formula & space group & case & theory & frequency below which heat is carried (50%) [cm-1] & frequency below which heat is carried (90%) [cm-1] \\
\hline
SrCo₂V₂O₈ & I4₁cd & at a temperature of 600 K & r2SCAN+U & 48 & 298 \\
YN & P63/mmc & at 300 K & r2SCAN & 93 & 189 \\
α-CdP₂ & - & at a temperature of 300 K & r2SCAN & 31 & 62 \\
ZnNiCoF₆ & P3̄1c & at a temperature of 300 K & r2SCAN+U & 68 & 189 \\
Mg₂MoO₄ & P4₁22 & at a temperature of 600 K & r2SCAN+U & 78 & 157 \\
Ba₂BiCmO₆ & P2₁/c & at a temperature of 300 K & r2SCAN & 63 & 268 \\
Mg₂Sn₂As₃P & C2 & at a temperature of 300 K & r2SCAN+rVV10 & 36 & 85 \\
InSbS₃ & Pnma & at a temperature of 300 K & r2SCAN+rVV10 & 40 & 117 \\
MgFe2O4 & Cmcm & at 300 K & r2SCAN+U & 89 & 290 \\
Sr₄AlTaO₈ & Cmmm & at a temperature of 600 K & r2SCAN & 68 & 376 \\
Ba₂Cu₂ThSe₅ & C2/m & at a temperature of 300 K & r2SCAN+rVV10 & 36 & 69 \\
GdUH₂I₄ & P6̄m2 & at a temperature of 300 K & r2SCAN+rVV10 & 46 & 84 \\